MACE-MPA-0 (machine-learned potential) run on CaWO4 (I41/a), +2% uniaxial strain along [001] finished: strain energy Es = 1.474 meV/atom, axial stress under uniaxial loading (tensile positive) = 1.747 GPa
SevenNet-l3i5 (machine-learned potential) run on Mg2Hg4Se5S (Cm), +1.5% biaxial strain in the (100) plane finished: strain energy Es = 2.386 meV/atom, average of the two in-plane principal stresses (tension taken as positive) = 0.879 GPa
r²SCAN run on palmierite-type Sr3V2O8, (0001)-plane biaxial strain: -3.6% finished: strain energy Es = 17.44 meV/atom, average of the two in-plane principal stresses (tension taken as positive) = -5.884 GPa
r²SCAN run on B20 RuGe (P213), -1% uniaxial strain along [001] finished: strain energy Es = 0.698 meV/atom, axial stress under uniaxial loading (tensile positive) = -1.587 GPa
PET-OMat-S (machine-learned potential) run on Sr2AgAuBi2 (P-4m2), -1% uniaxial strain along [100] finished: strain energy Es = 0.409 meV/atom, axial stress under uniaxial loading (tensile positive) = -0.472 GPa
MACE-MPA-0+D3(BJ) (machine-learned potential) run on MgTe (No. 166), (0001)-plane biaxial strain: +1% finished: strain energy Es = 1.543 meV/atom, average of the two in-plane principal stresses (tension taken as positive) = 0.753 GPa
MACE-MPA-0+D3(BJ) (machine-learned potential) run on Mo2SSe2Te (No. 160), (0001)-plane biaxial strain: +1.2% finished: strain energy Es = 3.237 meV/atom, average of the two in-plane principal stresses (tension taken as positive) = 2.117 GPa
r²SCAN run on GaSb, (111)-plane biaxial strain: -1.2% finished: strain energy Es = 3.448 meV/atom, average of the two in-plane principal stresses (tension taken as positive) = -1.560 GPa
r2SCAN+rVV10 run on tetragonal PbO, (110)-plane biaxial strain: -1.5% finished: strain energy Es = 2.808 meV/atom, average of the two in-plane principal stresses (tension taken as positive) = -1.569 GPa
PET-OMat-S (machine-learned potential) run on Cs4Li3AgTi2Te8 (No. 5), (001)-plane biaxial strain: -1% finished: strain energy Es = 0.651 meV/atom, average of the two in-plane principal stresses (tension taken as positive) = -0.268 GPa
MACE-MPA-0 (machine-learned potential) run on hcp Cu, (0001)-plane biaxial strain: +1.5% finished: strain energy Es = 4.245 meV/atom, average of the two in-plane principal stresses (tension taken as positive) = 3.618 GPa
SevenNet-l3i5+D3(BJ) (machine-learned potential) run on RbGaH4 (No. 216), (111)-plane biaxial strain: +0.5% finished: strain energy Es = 0.068 meV/atom, average of the two in-plane principal stresses (tension taken as positive) = 0.127 GPa
r²SCAN run on Na2LaO6I (No. 148), (11-20)-plane biaxial strain: +1% finished: strain energy Es = 1.487 meV/atom, average of the two in-plane principal stresses (tension taken as positive) = 1.698 GPa
PET-OMAD-S (machine-learned potential) run on RuRhPtAl3 (No. 38), (001)-plane biaxial strain: -3% finished: strain energy Es = 28.78 meV/atom, average of the two in-plane principal stresses (tension taken as positive) = -12.30 GPa
r2SCAN+D3(BJ)+SOC run on Ag2HgGeTe4 (No. 82), +1.5% (001) biaxial strain, out-of-plane dimension fixed finished: strain energy Es = 4.082 meV/atom, average of the two in-plane principal stresses (tension taken as positive) = 1.335 GPa
WC run on ZnSe, under +1.2% shear between [110] and [001] finished: strain energy Es = 0.255 meV/atom, stress in shear = 0.387 GPa